| crystal | space group | theory | result |
|---|---|---|---|
| CsSr<sub>4</sub>YAs<sub>4</sub> | C2/m, monoclinic | r2SCAN | conventional cell volume 660.6 Å³; number of atoms in the cell 20; volume per atom 33.03 Å³ |
| Ti2FeIn2 | I4/mmm | r2SCAN | conventional cell volume 183.2 Å³; number of atoms in the cell 10; volume per atom 18.32 Å³ |
| TiSn | Pnma, orthorhombic | TM | conventional cell volume 157.9 Å³; number of formula units Z 4 |
| YMgB<sub>4</sub> | Pbam, orthorhombic | r2SCAN | conventional cell volume (24 atoms) 259.0 Å³ |
| RbPtO<sub>6</sub>I | P-31m, trigonal | r2SCAN | conventional cell volume (Z = 2) 315.4 Å³ |
| Cu3SnS4 | I-42m | r2SCAN | conventional cell volume (Z = 2) 307.0 Å³; volume per atom 19.19 Å³ |
| Bi<sub>8</sub>Te<sub>9</sub> | R-3m, rhombohedral | SevenNet-l3i5+D3(BJ) (machine-learned potential) | conventional cell volume (hexagonal axes) 1718 Å³; number of formula units Z 3 |
| Ba3V6O17(O2) | P1 | r2SCAN | conventional cell volume (Z = 2) 855.7 Å³ |
| MgCd<sub>2</sub>Zn<sub>3</sub>Te<sub>6</sub> | Pmm2, orthorhombic | HSE06 | conventional cell volume 382.0 Å³; number of atoms in the cell 12 |
| α-ThSi2-type LaSi<sub>2</sub> | - | r2SCAN | conventional cell volume (12 atoms) 262.0 Å³ |
| zinc-blende GaAs | F-43m | PBEsol | conventional cell volume (Z = 4) 184.2 Å³ |
| MgMn2Ti3O8 | R-3m | r2SCAN | conventional cell volume (hexagonal axes, 42 atoms) 466.2 Å³; volume per atom 11.10 Å³ |
| Ni<sub>2</sub>Pd<sub>2</sub>SbAs | P4mm, tetragonal | PBEsol | conventional cell volume 89.33 Å³; number of atoms in the cell 6; volume per atom 14.89 Å³ |
| NbW<sub>3</sub> | P4/mmm, tetragonal | PBEsol | conventional cell volume (Z = 1) 64.25 Å³ |
| Ti3Co2Ga | P4/mmm | MS-B86bl | conventional cell volume 83.23 Å³; number of atoms in the cell 6; volume per atom 13.87 Å³ |
| Ti<sub>2</sub>W<sub>2</sub>CoPt<sub>3</sub>Si<sub>8</sub> | C2/m, monoclinic | PBEsol | conventional cell volume (Z = 2) 451.9 Å³ |